First-principles data

Within r2SCAN, a (10-11)-oriented rhombohedral Co4 Ga1 Ge3 surface [#146] (top layer Co, then Ga) is found to have a work function of 4.44 eV.
a (100)-oriented tetragonal Pd2 Sn1 Ti1 surface [#139] (t_film = 8.5 Å) was studied in HSE06, where its work function equals 4.41 eV.